Simulation summary

Compound & Space group & Theory & Remark & Result \\
\hline
orthorhombic AlCd$_5$Sc$_6$ & Cmmm & DFT-r2SCAN & - & conventional cell volume 514.3 Å³; number of formula units Z 2 \\
SrSb2O4 & C2/m & r²SCAN+rVV10 & - & conventional cell volume 502.9 Å³; number of atoms in the cell 28 \\
cubic MgCa$_3$F$_8$ & Pm-3m & PET-MAD-S 1.6 (machine-learned potential) & - & conventional cell volume (12 atoms) 150.9 Å³ \\
monoclinic CdZn$_3$Ir$_2$Sr$_2$ & Pm & DFT-HSE06 & - & conventional cell volume 189.3 Å³; number of formula units Z 1 \\
rhombohedral In$_2$SeS$_2$ & R3m & DFT-r2SCAN & - & conventional cell volume (hexagonal axes) 390.8 Å³; number of atoms in the cell 15 \\
monoclinic Zn$_2$HgSSe$_2$ & Cm & WC & - & conventional cell volume 283.3 Å³; number of formula units Z 2; volume per atom 23.61 Å³ \\
Li4HgAs2Se8 & P-4 & DFT-r2SCAN & - & conventional cell volume (Z = 1) 374.2 Å³; volume per atom 24.95 Å³ \\
tetragonal RhIr$_3$Cr$_4$ & I4/mmm & DFT (LDA) & - & conventional cell volume 199.1 Å³; number of atoms in the cell 16 \\
TiNbAl6 & P4/mmm & DFT-PBE & - & conventional cell volume 127.7 Å³; number of formula units Z 1; volume per atom 15.96 Å³ \\
monoclinic FeC$_2$N$_2$SeS & Cm & rVV10 & not the ground state & conventional cell volume (14 atoms) 244.3 Å³; volume per atom 17.45 Å³ \\
trigonal SnGeTe$_3$ & P-31m & rev-vdW-DF2 & - & conventional cell volume 316.3 Å³; number of atoms in the cell 10 \\
rhombohedral In$_6$Ni$_2$CuPd$_3$ & R-3 & DFT-HSE06 & - & conventional cell volume (hexagonal axes) 690.4 Å³; number of formula units Z 3; volume per atom 19.18 Å³ \\
La2RhAu3Ga4 & P-4m2 & DFT-r2SCAN & - & conventional cell volume (10 atoms) 202.9 Å³ \\
hexagonal VHfB$_2$ & P6$_3$/mmc & DFT-PBE & - & conventional cell volume (8 atoms) 95.60 Å³ \\
tetragonal VLi$_3$O$_4$ & I-42m & DFT-PBEsol & - & conventional cell volume (16 atoms) 167.9 Å³; volume per atom 10.50 Å³ \\
trigonal RuTiHfN$_3$ & P3m1 & PW91 & - & conventional cell volume 62.50 Å³; number of atoms in the cell 6; volume per atom 10.42 Å³ \\